Calculated properties

YCdGe (P6_3/mmc) was studied in GGA-PBE, where its volume equals 22.6 Å³ per atom.
Within r²SCAN, Ba2BeN2 (I4/mmm) (remark: doubtful) is found to have a hole mass (harmonic mean over directions) of 0.882 m_e.
Li25Lu6Ir5 (Pmm2) was studied in r²SCAN, where its density equals 5.09 g/cm³, its energy above competing phases equals 40 meV/atom, its cohesive energy equals 3.07 eV/atom and its states at Fermi level equals 0.42 per eV per atom.
RbCaH3 (Pm-3m) was studied in r²SCAN, where its formation energy equals -0.50 eV per atom.
CaFe2O4-type LiFeTiO4 was studied in r2SCAN+U, where its density equals 4.09 g/cm³ and its energy above competing phases equals 67 meV/atom.
ordered W0.75Mo0.25Te2 (P-6m2) was studied in HSE, where its calculated band gap equals 1.22 eV.
Within GGA-PBEsol, alpha-Ti ((0001)-plane biaxial strain: +1.5%) is found to have a resistivity times mean free path, ρλ (in the basal plane) of 11.72 10⁻¹⁶ Ω m², a resistivity times mean free path, ρλ (along c) of 10.43 10⁻¹⁶ Ω m², an energy relative to the unstrained cell of 4.585 meV/atom and a mean in-plane stress, positive in tension of 2.899 GPa.
AuBiTe4 (P2/m) was studied in GGA-PBEsol, where its lattice constant a equals 5.837 Å, its lattice constant b equals 4.188 Å, its lattice constant c equals 7.352 Å, its density equals 8.469 g/cm³, its mean distance to the nearest neighbour equals 2.829 Å and its β of the conventional cell equals 91.58 °.
Li4CrF6 (Cmmm) was studied in r2SCAN+U, where its largest atomic moment equals 2.85 μB, its magnetisation equals 0.00 T and its lead of parallel spins over the best other order equals -308.2 meV per magnetic atom.
Within r²SCAN, Zr2N (P42/mnm) is found to have a density of states within about 0.2 eV of the Fermi level of 0.446 states/eV per atom.
VPdAs (P4/nmm) was studied in r²SCAN, where its volume equals 15.6 Å³ per atom.
Mg2WMo2O8 (Cmc21) was studied in r²SCAN, where its calculated band gap equals 1.81 eV.
CsLaCdTe3 (Cmcm) was studied in GGA-PBE, where its formation energy equals -1.18 eV per atom.
Within r²SCAN, rock-salt SnAs (Fm-3m) (+2% uniaxial strain along [001]) is found to have a volume of 24.1 Å³ per atom.
MgFe2S4 (R3m) was studied in r²SCAN, where its largest atomic moment equals 3.73 μB, its magnetisation equals 0.00 T and its lead of parallel spins over the best other order equals -270 meV per magnetic atom.
Within r²SCAN, Y2AlSi2 (Immm) is found to have a density of 4.26 g/cm³, an energy above competing phases of -13 meV/atom and a states at Fermi level of 0.45 per eV per atom.